| Formula | Space group | Functional | Logarithmic volume derivative of the magnetic moment | Bulk modulus B [GPa] |
|---|---|---|---|---|
| Sr8Mn2FeN8 | C2/m | r2SCAN meta-GGA | 0.36 | 64.5 |